Crystal; Symmetry; System; Method; Remark; Result
tantala (Ta2O5); Cmmm; N substitutional on O (site 3 of 3), under +0.8% of biaxial strain in the (001) plane, 10% N; r2SCAN; -; "total spin moment ms of the cell 1 μ_B; largest atomic spin magnetic moment 0.571 μ_B"
CdMgO3Zn; P3m1; Cu substitutional on Zn, 1 in 4; PBEsol; -; "total spin moment ms of the cell 0.999 μ_B; largest atomic spin magnetic moment 0.569 μ_B"
LaYAl2O6; R32; Cd substituting for Al, 1 in 8; PBEsol; -; "total spin moment ms of the cell 1 μ_B; largest atomic spin magnetic moment 0.119 μ_B"
nickel orthosilicate spinel; -; Ge substitutional on Si, 1 in 4; PBEsol; -; "total spin moment ms of the cell 16 μ_B; largest atomic spin magnetic moment 1.550 μ_B"
H3ISr2; P-3m1; neutral I-site vacancy, 24-atom cell; PBEsol; -; "total spin moment ms of the cell 0.986 μ_B; largest atomic spin magnetic moment 0.015 μ_B"
GeN4Si2; P21/m; neutral N-site vacancy (site 4 of 4), 28-atom cell; LDA; doubtful; "total spin moment ms of the cell 0.001 μ_B; largest atomic spin magnetic moment 0.000 μ_B"
GaIn3SSe3; P3m1; Si substitutional on Ga, 1 in 4; PBE+D3(BJ); doubtful: the moment doesn't fit the electron count, so bands are partly filled on this k-mesh; "total spin moment ms of the cell 0.778 μ_B; largest atomic spin magnetic moment 0.064 μ_B"
GeK2Sb2Sn; P3m1; In substitutional on Sn (site 1 of 2), 1 in 8; r²SCAN+D3(BJ); doubtful; "total spin moment ms of the cell 0.000 μ_B; largest atomic spin magnetic moment 0.000 μ_B"
Bi2FeLaO6; R3; Sn substitutional on Bi (6-fold site), 1 in 8; PBEsol; -; "total spin moment ms of the cell 19 μ_B; largest atomic spin magnetic moment 3.866 μ_B"
PtSe2Te2Ti; P-3m1; Br substitutional on Te, 12.5% Br; HSE06; -; "total spin moment ms of the cell 1.092 μ_B; largest atomic spin magnetic moment 0.373 μ_B"
ordered W0.5Mo0.5Te2; P-6m2; Al substitutional on Mo, 1 in 4; HSE06; doubtful; total spin moment ms of the cell 1 μ_B
BiLi2NbO6; R-3; Ti substitutional on Bi, 1 in 4; PBE; -; "total spin moment ms of the cell 0.998 μ_B; largest atomic spin magnetic moment 0.133 μ_B"
gallium antimonide (GaSb); P3m1; neutral Ga-site vacancy, 36-atom cell; PBEsol; doubtful; "total spin moment ms of the cell 0.000 μ_B; largest atomic spin magnetic moment 0.000 μ_B"
YAlO3; R-3c; Ba substituting for Y, 25% Ba; LDA (VWN); -; "total spin moment ms of the cell 0.985 μ_B; largest atomic spin magnetic moment 0.198 μ_B"
ordered Zn0.25Cd0.75S; P-43m; neutral Zn-site vacancy, 32-atom cell; r2SCAN; doubtful: the moment doesn't fit the electron count, so bands are partly filled on this k-mesh; "total spin moment ms of the cell 0.885 μ_B; largest atomic spin magnetic moment 0.095 μ_B"
21R-silicon carbide; R3m; B substitutional on C (site 1 of 7), 14.3% B; PBEsol; doubtful; "total spin moment ms of the cell 0.119 μ_B; largest atomic spin magnetic moment 0.046 μ_B"